Calculated properties

Task: estimate the r2SCAN+DMFT at 600 K with no U on the anions, paramagnetic, at long wavelengths result for TlBiNiMnO6 (P-1).
Answer: long-wave refractive index by DMFT 2.96

Task: estimate the PBEsol+DMFT at 600 K with no U on the anions, paramagnetic, at long wavelengths result for Mn2PtO6 (Pbcn).
Answer: long-wave refractive index by DMFT 3.28